Computed values

Task: estimate the PBE+D3(BJ) result for MoWS4 in #164.
Answer: volume of the unit cell 207.9 Å³ and number of formula units Z 2

Q: What does r²SCAN+rVV10 give for CsAgPmCl5 in #15?
A: The unit-cell volume (Z = 4) is 1037 Å³.

Task: estimate the r2SCAN result for SrGaP in #63.
Answer: unit cell volume 296.4 Å³, number of formula units Z 4 and volume per atom 24.70 Å³

Task: estimate the r2SCAN result for LaMo2Si2C in P4/mmm.
Answer: conventional cell volume (Z = 1) 98.34 Å³

Task: estimate the r²SCAN+rVV10 result for Mg2RuCl6 in #148.
Answer: unit cell volume (hexagonal axes, Z = 3) 568.4 Å³ and volume per atom 21.05 Å³

Task: estimate the r²SCAN+rVV10 result for TiMoRe2 in #225.
Answer: volume of the conventional unit cell (Z = 4) 239.2 Å³ and volume per atom 14.95 Å³

Task: estimate the PBEsol result for La4Ga6O15 in Ima2.
Answer: volume of the conventional unit cell 1340 Å³ and number of atoms in the cell 100

Q: What does PBEsol give for kesterite copper zinc germanium selenide?
A: The volume of the unit cell is 342.2 Å³ and the number of formula units Z is 2.

Q: What does rev-vdW-DF2 give for dolomite calcium magnesium carbonate in #148?
A: The cell volume V (hexagonal axes, 30 atoms) is 321.9 Å³.

Q: What does rev-vdW-DF2 give for Co2TiSi in Fm-3m?
A: The conventional cell volume (Z = 4) is 187.2 Å³ and the volume per atom is 11.70 Å³.

Q: What does r2SCAN give for lanthanum chloride (LaCl3) in #194?
A: The unit cell volume is 197.0 Å³ and the number of atoms in the cell is 8.

Task: estimate the r²SCAN+rVV10 result for Ag2In2Te3Se in #5.
Answer: conventional cell volume 510.2 Å³ and number of formula units Z 2